Simulation summary

According to r²SCAN, rhombohedral CaPtBe2 intermetallic (R-3m) has a magnetic moment of 0.00 μB per atom.
According to r²SCAN, tetragonal protactinium osmium boride PaOs4B4 (P4_2/n) has a magnetic moment of 0.00 μB per atom.
At the r²SCAN level, orthorhombic yttrium iridium germanide Y3Ir2Ge3 (Cmcm) shows a magnetic moment of 0.00 μB per atom.
According to r²SCAN, cubic nickel beryllium silicide Ni4Be3Si (Im-3m) has a magnetic moment of 0.00 μB per atom.
At the GGA-PBE level, CsCuTe4 (Cmcm) shows a magnetic moment of 0.00 μB per atom.
At the GGA-PBEsol level, orthorhombic Lu2Rh2Pb intermetallic (Cmmm) shows a magnetic moment of 0.00 μB per atom.
At the rev-vdW-DF2 level, antiperovskite potassium auride oxide shows a magnetic moment of 0.00 μB per atom.
At the r²SCAN level, orthorhombic titanium boride Ti3B4 (Immm) shows a magnetic moment of 0.00 μB per atom.
According to HSE, monoclinic In3AlAs2Te3 (Cm) has a magnetic moment of 0.00 μB per atom.
At the r²SCAN+U level, Ni3TeO6 (R-3) shows a magnetic moment of 0.00 μB per atom.
According to r²SCAN, orthorhombic magnesium nickel silicide MgNiSi (Pnma) has a magnetic moment of 0.00 μB per atom.
At the r²SCAN+rVV10 level, monoclinic PdSCl (C2/m) shows a magnetic moment of 0.00 μB per atom.
At the GGA-PBE level, orthorhombic Ti3Mn6ZnAl2 intermetallic (Immm) shows a magnetic moment of 0.81 μB per atom.
According to r²SCAN+U, tetragonal iron chromium oxide FeCr2O6 (P4_2/mnm) has a magnetic moment of 0.22 μB per atom.
At the GGA-PBE level, orthorhombic dysprosium nickel oxide DyNiO3 (Pnma) (remark: 4f moments left out) shows a magnetic moment of 0.20 μB per atom.
According to r²SCAN+U, rhombohedral yttrium actinium cobalt oxide YAc2CoO6 (R-3) has a magnetic moment of 0.00 μB per atom.